{"compound": "OSe2VY", "space_group": "C2/m", "system": "antiferromagnetic order between adjacent (001) planes", "method": "r²SCAN", "remark": "doubtful: it includes the strain energy of another functional's geometry", "ΔE with respect to the FM-initialized state [meV per V atom]": 83.96}
{"compound": "NbO6TaV", "space_group": "P4_2nm", "system": "antiferromagnetic order between adjacent (001) planes", "method": "rSCAN", "remark": "doubtful: it includes the strain energy of another functional's geometry", "ΔE with respect to the FM-initialized state [meV per V atom]": 5.98}